Calculated properties

B<sub>6</sub>CrO<sub>18</sub>Sr<sub>6</sub>Y (space group R-3, #148), Va<sub>Cr</sub><sup>×</sup>, Cr-rich chemical potentials | r²SCAN+U | change in total magnetization: -6 μ_B
1T-S<sub>2</sub>Ti, Va<sub>Ti</sub><sup>×</sup>, Ti-rich chemical potentials | r²SCAN+rVV10 | change in total magnetization: 0.0 μ_B
CHf<sub>2</sub>N<sub>4</sub> (space group P-3m1, #164), Va<sub>Hf</sub><sup>×</sup>, Hf-rich chemical potentials | r2SCAN meta-GGA | change in total magnetization: 0.0 μ_B
CdGeO<sub>3</sub> ilmenite, Va<sub>Cd</sub><sup>×</sup>, Cd-rich chemical potentials | r2SCAN meta-GGA | change in total magnetization: 0.0 μ_B
ClOTi (space group Pmmn, #59), Va<sub>Cl</sub><sup>×</sup>, Cl-rich chemical potentials | r²SCAN+U+rVV10 | change in total magnetization: 1 μ_B
barium vanadium oxide BaVO<sub>3</sub> (space group P1, #1), Va<sub>O</sub><sup>×</sup>, Wyckoff position 1a at (0.2, 0.19, 0.19), O-rich limit | r²SCAN+U | change in total magnetization: 2 μ_B
Ge<sub>4</sub>Se<sub>3</sub>Te (space group R3m, #160), Va<sub>Te</sub><sup>×</sup>, Te-rich chemical potentials | r²SCAN+rVV10 | change in total magnetization: 0.0 μ_B
foordite Nb<sub>2</sub>O<sub>6</sub>Sn, Va<sub>Sn</sub><sup>×</sup>, Sn-rich chemical potentials | r2SCAN meta-GGA | change in total magnetization: 0.0 μ_B
calcium zinc oxide CaZn<sub>7</sub>O<sub>8</sub> (space group P3m1, #156), Va<sub>Zn</sub><sup>×</sup>, Wyck. 3d, frac. coords [0.5, 0.5, 1.0], Zn-rich regime | r2SCAN meta-GGA | change in total magnetization: 0.0 μ_B
calcium vanadium oxide CaV<sub>3</sub>O<sub>7</sub> (space group Pnma, #62), Va<sub>O</sub><sup>×</sup>, Wyckoff position 4c at (0.44, 0.25, 0.69), O-rich limit | r²SCAN+U | change in total magnetization: 0.0 μ_B